Calculated properties

DFT (r2SCAN) run on BaIr2GaAs in I4mm, no. 107 finished: 450 nm reflectance = 42 %, 550 nm reflectance = 42 %, 633 nm reflectance = 44 %, 650 nm reflectance = 46 %
DFT (r2SCAN) run on RhPdZn2 in Fm-3m, no. 225 finished: 450 nm reflectance = 48 %, 550 nm reflectance = 56 %, 633 nm reflectance = 52 %, 650 nm reflectance = 53 %
DFT (r2SCAN) run on LaRhAl6 in P4/mmm, no. 123 finished: 450 nm reflectance = 54 %, 550 nm reflectance = 55 %, 633 nm reflectance = 57 %, 650 nm reflectance = 57 %
DFT (r2SCAN) run on RhInSn in I4/mmm, no. 139 finished: 450 nm reflectance = 44 %, 550 nm reflectance = 46 %, 633 nm reflectance = 49 %, 650 nm reflectance = 49 %
DFT (r2SCAN) run on Co2AsTe in P-6m2, no. 187 finished: 450 nm reflectance = 44 %, 550 nm reflectance = 58 %, 633 nm reflectance = 59 %, 650 nm reflectance = 59 %
DFT (r2SCAN) run on Cu3AsSe4 in P-43m, no. 215 finished: 450 nm reflectance = 33 %, 550 nm reflectance = 27 %, 633 nm reflectance = 31 %, 650 nm reflectance = 31 %
DFT (r2SCAN) run on Cu8ZnIn2 in Immm, no. 71 finished: 450 nm reflectance = 54 %, 550 nm reflectance = 71 %, 633 nm reflectance = 84 %, 650 nm reflectance = 86 %
DFT (r2SCAN) run on Sc3Hf3TaN8 in R-3m, no. 166 finished: 450 nm reflectance = 24 %, 550 nm reflectance = 11 %, 633 nm reflectance = 3 %, 650 nm reflectance = 4 %
DFT (r2SCAN) run on Sc6Rh5Pt in Cmmm, no. 65 finished: 450 nm reflectance = 28 %, 550 nm reflectance = 44 %, 633 nm reflectance = 59 %, 650 nm reflectance = 61 %
DFT (r2SCAN) run on Pt2AuIn2 in P4/mbm, no. 127 finished: 450 nm reflectance = 54 %, 550 nm reflectance = 62 %, 633 nm reflectance = 61 %, 650 nm reflectance = 62 %
DFT (r2SCAN) run on LaYIn2 in Fm-3m, no. 225 finished: 450 nm reflectance = 66 %, 550 nm reflectance = 60 %, 633 nm reflectance = 62 %, 650 nm reflectance = 62 %
DFT (r2SCAN) run on NiPd4 in R-3m finished: 450 nm reflectance = 65 %, 550 nm reflectance = 68 %, 633 nm reflectance = 71 %, 650 nm reflectance = 72 %
DFT (r2SCAN) run on ZrMnSn in P63/mmc, no. 194 finished: 450 nm reflectance = 47 %, 550 nm reflectance = 46 %, 633 nm reflectance = 49 %, 650 nm reflectance = 49 %
DFT (r2SCAN) run on Pd8AuGa2 in C2/m, no. 12 finished: 450 nm reflectance = 54 %, 550 nm reflectance = 60 %, 633 nm reflectance = 63 %, 650 nm reflectance = 64 %
DFT (r2SCAN) run on Sr2AuGa2 in C2/m, no. 12 finished: 450 nm reflectance = 52 %, 550 nm reflectance = 63 %, 633 nm reflectance = 59 %, 650 nm reflectance = 58 %
DFT (r2SCAN) run on Ti4CoRh in P4/mmm finished: 450 nm reflectance = 53 %, 550 nm reflectance = 60 %, 633 nm reflectance = 60 %, 650 nm reflectance = 59 %
r2SCAN+rVV10 run on BiSnSe in R3m, no. 160 finished: 450 nm reflectance = 55 %, 550 nm reflectance = 53 %, 633 nm reflectance = 50 %, 650 nm reflectance = 51 %
DFT (r2SCAN) run on Sc2CoPt in P4/mmm, no. 123 finished: 450 nm reflectance = 46 %, 550 nm reflectance = 39 %, 633 nm reflectance = 45 %, 650 nm reflectance = 47 %
DFT (r2SCAN) run on Ti3Nb2Rh2 in I4/mmm finished: 450 nm reflectance = 51 %, 550 nm reflectance = 54 %, 633 nm reflectance = 68 %, 650 nm reflectance = 68 %
DFT (r2SCAN) run on MgRhCu2 in P4/mmm finished: 450 nm reflectance = 54 %, 550 nm reflectance = 59 %, 633 nm reflectance = 57 %, 650 nm reflectance = 57 %
DFT (r2SCAN) run on La2Ni2Cu in P4/mbm, no. 127 finished: 450 nm reflectance = 56 %, 550 nm reflectance = 59 %, 633 nm reflectance = 61 %, 650 nm reflectance = 61 %
DFT (r2SCAN) run on EuCu5 in P6/mmm finished: 450 nm reflectance = 55 %, 550 nm reflectance = 60 %, 633 nm reflectance = 65 %, 650 nm reflectance = 67 %
DFT (r2SCAN) run on ordered W0.8125Mo0.1875 in Amm2, no. 38 finished: 450 nm reflectance = 52 %, 550 nm reflectance = 57 %, 633 nm reflectance = 55 %, 650 nm reflectance = 55 %
DFT (r2SCAN) run on BaPtAl in Pnma, no. 62 finished: 450 nm reflectance = 52 %, 550 nm reflectance = 55 %, 633 nm reflectance = 57 %, 650 nm reflectance = 58 %